First-principles data

MgZn3TeSe3 in Pm, on the lattice of CdZn3TeSe3 by DFT-r2SCAN → lowest zone-center optical phonon frequency (negative if imaginary) 54.06 1/cm